## KTe (Pbam)
SevenNet-l3i5 (machine-learned potential) results
unit cell volume (8 atoms): 302.1 Å³